Computed values

r²SCAN shifted to the HSE06 gap predicts that EuGa2As2O7 (R32, rhombohedral) has a calculated onset above band gap of 0.01 eV, an onset of direct absorption at 10 per μm of 5.14 eV, a direct absorption at 589 nm of 0.00 per μm and an efficiency of an ideal solar cell 0.5 μm thick by direct absorption of 8.2 %.
r2SCAN predicts that ZnIn2SnP4 (102) (I-42m, tetragonal) has a surface energy of 0.78 J/m².
HSE06 predicts that AlGaN2 (P3m1, trigonal) (3/3 superlattice) has a volume of 10.9 Å³ per atom.
r2SCAN gives WC-type VN (11-21) a surface energy of 3.63 J/m².